Calculated properties

We ran r2SCAN+U on Na2U(PO4)2 [P-3] and found that its unit-cell volume is 192.9 Å³ and its number of formula units Z is 1.

When Mg2Ti5ReN8 [Immm] is calculated with DFT (r2SCAN), the cell volume V (Z = 2) is 305.3 Å³ and the volume per atom is 9.540 Å³.

We ran rigid-ion Morse (force field) on Ba2CaO3 [Immm] and found that its cell volume V is 218.3 Å³ and its number of formula units Z is 2.

When La3Fe6Si2Ge [C2/m] is calculated with hybrid DFT (HSE06) (remark: doubtful), the volume of the unit cell is 484.8 Å³, the number of formula units Z is 2 and the volume per atom is 20.20 Å³.